Calculated properties

r2SCAN with HSE06 band edges run on Al2Ca3As4 in C2/c, O atom occupying an As lattice site, site 8f at 0.15 0.09 0.94 (remark: further charges may be stable) finished: (+/−) defect level above the top of the valence band = 1.21 eV, (+/−) defect level below the bottom of the conduction band = 0.52 eV
HSE06 + SOC run on Ag2CdGeTeSe3 in Cm, electrons finished: Seebeck coefficient α for a doping density of 1e+18/cm³ at 300 K = -203 uV/K, Seebeck coefficient α for a doping density of 1e+19/cm³ at 300 K = -69 uV/K, Seebeck coefficient α for a doping density of 1e+20/cm³ at 300 K = -23 uV/K
r2SCAN meta-GGA run on Sc2La2Ge2C in I4/mmm (remark: metallic, and in good metals electrons carry most of the heat) finished: K/G = 1.41, longitudinal wave velocity = 5.18 km s⁻¹, v_t = 3.13 km s⁻¹, Debye velocity = 3.46 km s⁻¹, Debye temperature θ_D = 362 K, theoretical minimum κ_L = 0.78 W/m·K
r2SCAN meta-GGA run on Cu2Ni in Cmcm finished: avg. Bader charge (Ni) = -0.05 e, avg. Bader charge (Cu) = 0.03 e
revPBE+D3 run on Cs2CO3 in P2_1/c finished: ΔE_f = -1.75 eV atom⁻¹ [lab value: formation enthalpy -1139.7 kJ/mol (298 K)]
r2SCAN meta-GGA run on ZrHfO4 in Pc, Al–Sr defect pair (Al_Hf–Sr_Hf), an ordered alloy finished: metastable (2−/3−) defect level above the top of the valence band = 0.88 eV
r2SCAN shifted to the HSE06 gap run on HfCrAgS4 in Cm finished: long-wavelength refractive index = 2.90, optical permittivity ε_opt = 8.42, refractive index at 589 nm = 3.49, long-wavelength refractive-index anisotropy = 0.193, optical birefringence at 589 nm = 0.422, direct absorption edge (α = 1 μm⁻¹) = 1.93 eV
r2SCAN meta-GGA run on SnCu8Mg3 in R3m finished: mean atomic volume = 14.2 Å³/atom
r2SCAN + SOC run on Hf2Pt2AlSb in I-42d (remark: The undoped crystal's own electrons and holes change the coefficient by 10 μV/K or more up to 10¹⁸ per cm³ at 900 K, and the second set's often at heavier doping and lower temperature too. Those values hang on the gap, and on giving electrons and holes the same relaxation time. HSE06 gives these bands a gap of 1.24 eV) finished: ratio of electrical conductivity to relaxation time at 600 K without doping = 0.00033 ×10¹⁸ per Ω m s, ratio of electrical conductivity to relaxation time at 900 K without doping = 0.018 ×10¹⁸ per Ω m s
r2SCAN shifted to the HSE06 gap run on PtCoCuS4 in Imma finished: long-wavelength refractive index = 3.55, optical permittivity ε_opt = 12.6, refractive index at 589 nm = 4.86, long-wavelength refractive-index anisotropy = 0.029, optical birefringence at 589 nm = 0.192, direct absorption edge (α = 1 μm⁻¹) = 1.88 eV
r2SCAN meta-GGA run on ZrTi4Ga2 in Cmmm finished: mean atomic volume = 17.7 Å³/atom
r2SCAN meta-GGA run on Ba3Ag9Au2 in Immm finished: Ba 5d partial density of states at the Fermi level per eV per Ba atom = 0.53, Ag 4d partial density of states at the Fermi level per eV per Ag atom = 0.030, Au 5d partial density of states at the Fermi level per eV per Au atom = 0.053
r2SCAN meta-GGA run on Ga6IrCa2 in C2/m finished: reflectivity at 450 nm = 55 %, reflectivity at 550 nm = 60 %, reflectivity at 633 nm = 61 %, reflectivity at 650 nm = 61 %
r2SCAN meta-GGA run on Mg6CuSi in Amm2 finished: dip position in the reflection spectrum = 530 nm, reflectance at the local minimum of the reflection spectrum = 69 %
r2SCAN+rVV10 run on glassy La22.3Si11.3Al4.2O62.3 (remark: a learned potential made the glass) finished: gravimetric density = 5.020 g cm⁻³, modulus of elasticity = 80.9 GPa, mean number of nearest neighbours around a cation = 5.84, mean bond distance = 2.268 angstrom, ΔE_f = -3.50 eV atom⁻¹
r2SCAN+rVV10 run on Ca2O2F2 in C2/m, (001) surface plane finished: surface formation energy = 0.64 J/m2